{"formula": "TiVW2N2", "sg": "C2", "xc": "DFT-PBE", "unit-cell volume [Å³]": 140.1, "number of atoms in the cell": 12}
{"formula": "Pb2Hg2S3Te", "sg": "R3m", "xc": "DFT (r2SCAN)", "unit-cell volume (hexagonal axes) [Å³]": 780.7, "number of atoms in the cell": 24}